Q: What does DFT-LDA give for rhombohedral AgF6Mn in R-3, no. 148 (remark: doubtful)?
A: The conventional cell volume (hexagonal axes) is 272.6 Å³, the number of atoms in the cell is 24 and the volume per atom is 11.36 Å³.

Q: What does r2SCAN+D4 give for h-BN in P63/mmc?
A: The conventional cell volume (4 atoms) is 35.68 Å³ and the volume per atom is 8.920 Å³.